Computed values

## SrCaSb (I4/mmm)
MS-PBEl results
volume of the unit cell: 433.6 Å³
number of formula units Z: 4

## AcLaO2 (R-3m)
r2SCAN results
volume of the unit cell (hexagonal axes): 219.1 Å³
number of formula units Z: 3

## LaGeNO2 (I212121)
SevenNet-l3i5 (machine-learned potential) results
volume of the unit cell: 241.7 Å³
number of formula units Z: 4

## RuAs2O6 (P-31m)
r2SCAN results
volume of the unit cell: 89.01 Å³
number of atoms in the cell: 9

## AlGa2P3 (Cm)
GFN1-xTB (tight binding) results
volume of the unit cell: 530.3 Å³
number of formula units Z: 4

## ZnLa4HgSe8 (I-4)
PBE results
volume of the unit cell: 907.0 Å³
number of formula units Z: 2

## orthorhombic BaBr2 (Pnma)
rev-vdW-DF2 results
volume of the unit cell (Z = 4): 402.8 Å³

## Ga2Zn2MgBa (P-3m1)
PBEsol+D3(BJ) results
volume of the unit cell: 123.3 Å³
number of formula units Z: 1
volume per atom: 20.55 Å³